DFT results

When Al1 As1 S1 Zn1 (space group R3m, rhombohedral) is calculated with r²SCAN, the main component V_zz of the EFG tensor at Zn is -3.41 ×10²¹ V/m², the asymmetry parameter of the electric field gradient at Zn is 0.00, the modulus of the zinc nuclear quadrupole coupling e²Qq/h is 10.0 MHz, the maximum zinc nuclear quadrupole resonance (NQR) frequency is 3.01 MHz, the main component V_zz of the EFG tensor at Al is 1.39 ×10²¹ V/m² and the asymmetry parameter of the electric field gradient at Al is 0.00.
When As4 Hf1 Ni2 Pd2 Ti1 Zr1 (space group Pm, monoclinic) is calculated with r²SCAN, the main component V_zz of the EFG tensor at Hf is -7.30 ×10²¹ V/m², the asymmetry parameter of the electric field gradient at Hf is 0.55, the modulus of the hafnium nuclear quadrupole coupling e²Qq/h is 595 MHz, the maximum hafnium nuclear quadrupole resonance (NQR) frequency is 123 MHz, the main component V_zz of the EFG tensor at Zr is 5.34 ×10²¹ V/m² and the asymmetry parameter of the electric field gradient at Zr is 0.62.
When LiNiUS3 (space group P21/m) is calculated with r²SCAN, the main component V_zz of the EFG tensor at Li is -0.03 ×10²¹ V/m², the main component V_zz of the EFG tensor at Ni is 7.13 ×10²¹ V/m², the asymmetry parameter of the electric field gradient at Ni is 0.65, the modulus of the nickel nuclear quadrupole coupling e²Qq/h is 27.9 MHz and the maximum nickel nuclear quadrupole resonance (NQR) frequency is 14.9 MHz.
We ran r²SCAN on Ca2 N1 Ni1 Pd1 (space group P4/mmm, tetragonal) and found that its main component V_zz of the EFG tensor at Ca is -4.52 ×10²¹ V/m², its asymmetry parameter of the electric field gradient at Ca is 0.35, its modulus of the calcium nuclear quadrupole coupling e²Qq/h is 4.46 MHz, its maximum calcium nuclear quadrupole resonance (NQR) frequency is 0.945 MHz, its main component V_zz of the EFG tensor at Ni is -3.12 ×10²¹ V/m² and its asymmetry parameter of the electric field gradient at Ni is 0.00.
When Ba3InAlGe2 (space group Imm2) is calculated with r²SCAN, the main component V_zz of the EFG tensor at In is -6.14 ×10²¹ V/m², the asymmetry parameter of the electric field gradient at In is 0.21, the modulus of the indium nuclear quadrupole coupling e²Qq/h is 115 MHz, the maximum indium nuclear quadrupole resonance (NQR) frequency is 19.0 MHz, the main component V_zz of the EFG tensor at Al is -0.38 ×10²¹ V/m² and the asymmetry parameter of the electric field gradient at Al is 0.81.
When Cs2TlZn2F7 (space group I4/mmm) is calculated with r²SCAN, the main component V_zz of the EFG tensor at Zn is -3.09 ×10²¹ V/m², the asymmetry parameter of the electric field gradient at Zn is 0.00, the modulus of the zinc nuclear quadrupole coupling e²Qq/h is 9.11 MHz and the maximum zinc nuclear quadrupole resonance (NQR) frequency is 2.73 MHz.
When YPt5 (space group P6/mmm) is calculated with r²SCAN, the main component V_zz of the EFG tensor at Y is 10.4 ×10²¹ V/m² and the asymmetry parameter of the electric field gradient at Y is 0.00.
When PtCrSbO6 (space group P42nm) is calculated with r2SCAN+U, the main component V_zz of the EFG tensor at Cr is 1.45 ×10²¹ V/m², the asymmetry parameter of the electric field gradient at Cr is 0.41, the modulus of the chromium nuclear quadrupole coupling e²Qq/h is 5.27 MHz, the maximum chromium nuclear quadrupole resonance (NQR) frequency is 2.71 MHz, the main component V_zz of the EFG tensor at Sb is 5.70 ×10²¹ V/m² and the asymmetry parameter of the electric field gradient at Sb is 0.96.
When K3RuO4F (space group I4/mcm) is calculated with r²SCAN, the main component V_zz of the EFG tensor at Ru is -3.63 ×10²¹ V/m², the asymmetry parameter of the electric field gradient at Ru is 0.00, the modulus of the ruthenium nuclear quadrupole coupling e²Qq/h is 40.3 MHz, the maximum ruthenium nuclear quadrupole resonance (NQR) frequency is 12.1 MHz, the main component V_zz of the EFG tensor at O is 9.19 ×10²¹ V/m² and the asymmetry parameter of the electric field gradient at O is 0.11.
When Cs3 O6 Rb1 Se2 (space group P-3m1, trigonal) is calculated with r2SCAN+rVV10, the main component V_zz of the EFG tensor at O is 13.5 ×10²¹ V/m², the asymmetry parameter of the electric field gradient at O is 0.10, the modulus of the oxygen nuclear quadrupole coupling e²Qq/h is 8.33 MHz and the maximum oxygen nuclear quadrupole resonance (NQR) frequency is 2.49 MHz.
When Bi1 In3 K4 O8 (space group R-3m, rhombohedral) is calculated with r²SCAN, the main component V_zz of the EFG tensor at Bi is 6.69 ×10²¹ V/m², the asymmetry parameter of the electric field gradient at Bi is 0.00, the modulus of the bismuth nuclear quadrupole coupling e²Qq/h is 68.3 MHz, the maximum bismuth nuclear quadrupole resonance (NQR) frequency is 11.4 MHz, the main component V_zz of the EFG tensor at In is 6.66 ×10²¹ V/m² and the asymmetry parameter of the electric field gradient at In is 0.31.
We ran r²SCAN on Al1 Fe2 Pd8 (space group C2/m, monoclinic) and found that its main component V_zz of the EFG tensor at Fe is -1.51 ×10²¹ V/m², its asymmetry parameter of the electric field gradient at Fe is 0.87, its main component V_zz of the EFG tensor at Al is -1.10 ×10²¹ V/m², its asymmetry parameter of the electric field gradient at Al is 0.06, its modulus of the aluminum nuclear quadrupole coupling e²Qq/h is 3.90 MHz and its maximum aluminum nuclear quadrupole resonance (NQR) frequency is 1.17 MHz.
When As1 Na1 O5 Te1 (space group P-1, triclinic) is calculated with r²SCAN, the main component V_zz of the EFG tensor at Na is -0.74 ×10²¹ V/m², the asymmetry parameter of the electric field gradient at Na is 0.91, the modulus of the sodium nuclear quadrupole coupling e²Qq/h is 1.87 MHz, the maximum sodium nuclear quadrupole resonance (NQR) frequency is 1.05 MHz, the main component V_zz of the EFG tensor at As is -8.89 ×10²¹ V/m² and the asymmetry parameter of the electric field gradient at As is 0.22.
When CsCeI4 (space group C2/c) is calculated with r2SCAN+U, the main component V_zz of the EFG tensor at Cs is 4.31 ×10²¹ V/m², the asymmetry parameter of the electric field gradient at Cs is 0.57, the modulus of the cesium nuclear quadrupole coupling e²Qq/h is 0.357 MHz and the maximum cesium nuclear quadrupole resonance (NQR) frequency is 0.074 MHz.
We ran r²SCAN on In1 La2 Rh2 (space group Immm, orthorhombic) and found that its main component V_zz of the EFG tensor at La is 4.80 ×10²¹ V/m², its asymmetry parameter of the electric field gradient at La is 0.04, its modulus of the lanthanum nuclear quadrupole coupling e²Qq/h is 23.9 MHz, its maximum lanthanum nuclear quadrupole resonance (NQR) frequency is 5.13 MHz, its main component V_zz of the EFG tensor at Rh is 12.1 ×10²¹ V/m² and its asymmetry parameter of the electric field gradient at Rh is 0.45.
We ran r²SCAN on Al1 Si1 Zr4 (space group I422, tetragonal) and found that its main component V_zz of the EFG tensor at Zr is 7.50 ×10²¹ V/m², its asymmetry parameter of the electric field gradient at Zr is 0.49, its modulus of the zirconium nuclear quadrupole coupling e²Qq/h is 31.9 MHz, its maximum zirconium nuclear quadrupole resonance (NQR) frequency is 9.17 MHz, its main component V_zz of the EFG tensor at Al is 2.82 ×10²¹ V/m² and its asymmetry parameter of the electric field gradient at Al is 0.00.
When Ga1 Mn8 Ta3 (space group P3m1, trigonal) is calculated with r²SCAN, the main component V_zz of the EFG tensor at Ga is -2.38 ×10²¹ V/m², the asymmetry parameter of the electric field gradient at Ga is 0.93, the modulus of the gallium nuclear quadrupole coupling e²Qq/h is 9.85 MHz and the maximum gallium nuclear quadrupole resonance (NQR) frequency is 5.59 MHz.
We ran r²SCAN on Al2 N8 Si2 Sr5 (space group Pbcn, orthorhombic) and found that its main component V_zz of the EFG tensor at Al is 2.50 ×10²¹ V/m², its asymmetry parameter of the electric field gradient at Al is 0.56, its modulus of the aluminum nuclear quadrupole coupling e²Qq/h is 8.88 MHz, its maximum aluminum nuclear quadrupole resonance (NQR) frequency is 2.52 MHz, its main component V_zz of the EFG tensor at Si is -3.83 ×10²¹ V/m² and its asymmetry parameter of the electric field gradient at Si is 0.87.
We ran r²SCAN on Ir1 Ru1 V2 (space group P21/m, monoclinic) and found that its main component V_zz of the EFG tensor at Ru is 3.27 ×10²¹ V/m², its modulus of the ruthenium nuclear quadrupole coupling e²Qq/h is 36.4 MHz and its maximum ruthenium nuclear quadrupole resonance (NQR) frequency is 10.5 MHz.
We ran r²SCAN on Ca1 La1 Pd1 Si3 (space group Fmmm, orthorhombic) and found that its main component V_zz of the EFG tensor at Ca is -0.84 ×10²¹ V/m², its asymmetry parameter of the electric field gradient at Ca is 0.15, its modulus of the calcium nuclear quadrupole coupling e²Qq/h is 0.824 MHz, its maximum calcium nuclear quadrupole resonance (NQR) frequency is 0.176 MHz, its main component V_zz of the EFG tensor at La is 2.84 ×10²¹ V/m² and its asymmetry parameter of the electric field gradient at La is 0.74.
We ran r²SCAN on Ti2WZn (space group P4/mmm) and found that its main component V_zz of the EFG tensor at Zn is 1.24 ×10²¹ V/m², its asymmetry parameter of the electric field gradient at Zn is 0.00, its modulus of the zinc nuclear quadrupole coupling e²Qq/h is 3.65 MHz and its maximum zinc nuclear quadrupole resonance (NQR) frequency is 1.09 MHz.
When CaPbCr2O8 (space group P-3m1) is calculated with r²SCAN, the main component V_zz of the EFG tensor at Ca is -3.17 ×10²¹ V/m², the asymmetry parameter of the electric field gradient at Ca is 0.00, the modulus of the calcium nuclear quadrupole coupling e²Qq/h is 3.12 MHz, the maximum calcium nuclear quadrupole resonance (NQR) frequency is 0.669 MHz, the main component V_zz of the EFG tensor at Pb is -26.6 ×10²¹ V/m² and the asymmetry parameter of the electric field gradient at Pb is 0.00.
When Nb2 Pd3 Rh3 (space group Pmmm, orthorhombic) is calculated with r²SCAN, the main component V_zz of the EFG tensor at Nb is 0.49 ×10²¹ V/m², the asymmetry parameter of the electric field gradient at Nb is 0.78, the modulus of the niobium nuclear quadrupole coupling e²Qq/h is 3.79 MHz and the maximum niobium nuclear quadrupole resonance (NQR) frequency is 0.599 MHz.
We ran r²SCAN on ScFe4As12 (space group Im-3) and found that its main component V_zz of the EFG tensor at Sc is 0.00 ×10²¹ V/m², its main component V_zz of the EFG tensor at Fe is 5.71 ×10²¹ V/m², its asymmetry parameter of the electric field gradient at Fe is 0.00, its main component V_zz of the EFG tensor at As is -15.3 ×10²¹ V/m², its asymmetry parameter of the electric field gradient at As is 0.47 and its modulus of the arsenic nuclear quadrupole coupling e²Qq/h is 115 MHz.